Simulation summary

PBEsol+DMFT run on BaLaMn2S5 [P4/mmm], at 4 GPa finished: long-time d-shell moment in the paramagnet (maximum over sites) = 3.640 μB, instantaneous d-shell moment (maximum over sites) = 3.796 μB
r2SCAN run on Co9B2Ge4 [I-42m], +4.5% uniaxial strain along [001] finished: volume = 10.9 Å³ per atom
HSE06+BSE run on C6H12N2Te4 [P-1] finished: exciton binding energy (lowest direct state) = 0.466 eV, energy of the lowest optically active exciton = 1.129 eV
r2SCAN with spin–orbit coupling run on Rb2HfSeS2 [Cmcm] finished: r2SCAN gap with SOC = 2.08 eV
PBEsol run on Li2CaAg2P2 [R-3m], -2.4% biaxial strain in the (10-10) plane, other dimensions held finished: average DOS within approximately ±0.2 eV of the Fermi level = 0.134 states/eV per atom, elastic strain energy = 9.710 meV per atom, avg. in-plane stress (+ = tension) = -3.883 GPa
r2SCAN+rVV10 run on Tl2GeCl4 [I4/mmm] finished: shortest Ge–Cl bond length = 2.56 Å, shortest Tl–Cl bond length = 3.01 Å
r2SCAN+U run on CuPtF6 [P-1] finished: ρ_calc = 6.40 g/cm^3, E_hull (compound itself excluded from the hull) = -64 meV per atom
r2SCAN run on ordered Ba0.5Ca0.5SnO3 [Pmn21] (remark: without LO-TO splitting) finished: highest phonon wavenumber at q = 0 (without LO–TO splitting) = 736 cm⁻¹
r2SCAN+rVV10 run on MnAuInTe3 [Cmcm] finished: magnetic polarization J = 0.29 T, spin polarization at the Fermi level = 35 %
r2SCAN run on BaMgBiF [P4/nmm], +2% biaxial strain in the (001) plane, other dimensions held (remark: without LO-TO splitting) finished: highest phonon wavenumber at q = 0 (without LO–TO splitting) = 260 cm⁻¹
r2SCAN+rVV10 run on orthorhombic Nb3B4(001)/tetragonal tin(110) finished: ideal work of separation (W_sep) = 3.15 J/m2, shortest interatomic distance across the interface = 2.76 Å, work function difference (film minus the substrate) = -0.50 eV
PBEsol run on Ru3Co4Ni [Pm] finished: volume = 11.5 Å³ per atom